Computed values

Calculations on K3CeF7 (Cm) with r²SCAN shifted to the HSE06 gap yield a refractive index at long wavelengths of 1.45, an electronic permittivity of 2.12, a refractive index at 589 nm of 1.47, a birefringence at long wavelengths of 0.011, a birefringence at 589 nm of 0.012 and a Abbe number of 41. Calculations on SnSe2/WSSe bilayer with r²SCAN+rVV10 with HSE06 band edges (remark: unreliable, as it has next to no gap; this method failed a lab check: barrier for holes) yield a hole barrier from the lower sheet into the upper of 1.25 eV.